aluminium trifluoride (Cmcm), fluorine 1s core state, reference: LiF, in space group 225 by r²SCAN => shift in binding energy 1.06 eV, initial-state contribution to the core-level shift 0.65 eV, final-state relaxation component of ΔBE 0.41 eV